r2SCAN+D4 gives Ta2AsS10 in P21212 a formation energy from the elements of -0.56 eV per atom.

PBEsol gives ZrSe2 in P21/m a volume per atom of 22.5 Å³/atom.

PBEsol gives ordered CdSe0.25Te0.75 in Pm a lowest zone-centre optic mode frequency (negative when imaginary) of 26.69 cm-1.

r2SCAN gives Cu2ZrTeS2 in C2/m a band gap pressure coefficient of -200 meV/GPa, a computed hydrostatic deformation potential of the gap (dE_g/dlnV) of 5.55 eV, a computed slope of the minimum direct gap vs. ln(V/V0) of 2.86 eV and a bulk modulus of elasticity of 27.7 GPa.

HSE06 predicts that Mo2CuNi in Pmm2 (remark: without LO-TO splitting) has a highest Γ-point phonon frequency of 267 cm-1.

r2SCAN+U+rVV10 gives LuWO4 in P2/c a lowest optic-mode frequency ω_opt,min of 108 cm-1.

r2SCAN predicts that Cu2MnTi3Se8 in R-3m has a product of resistivity and electron mean free path along the least favourable axis of 56.9 ×10⁻¹⁶ Ω m² and a degree of transport spin polarisation of 89 %.

r2SCAN gives the Cs3InO3 (11-1) surface in P21/c a surface energy σ of 0.27 J m⁻².